DFT results

With r2SCAN, on the structure from r2SCAN, we obtain for hexagonal KSe (P6̄2m, #189) a high-frequency dielectric constant calculated with r2SCAN of 3.34.
Calculations on monoclinic BiTaO₄ (P2/c, #13) with r2SCAN, on the structure from HSE06 yield a high-frequency dielectric constant calculated with r2SCAN of 5.71.
Calculations on monoclinic OsSbS (P2₁/c, #14) with r2SCAN, on the structure from r2SCAN yield a high-frequency dielectric constant calculated with r2SCAN of 16.19.